Computed values

* AgSc$_{5}$S$_{8}$ [No. 216]: ensemble Monte Carlo (on r2SCAN's valleys corrected by HSE06) maximum drift velocity of electrons 0.883 10⁷ cm/s, field at which electrons reach 90% of their maximum velocity 220 kV/cm, electron mobility along the field by Monte Carlo 78 cm²/(V s), mean energy of electrons at 100 kV/cm 0.058 eV, mean velocity of electrons over their first 50 nm at 100 kV/cm 0.52 10⁷ cm/s, drift velocity of electrons at 100 kV/cm 0.54 10⁷ cm/s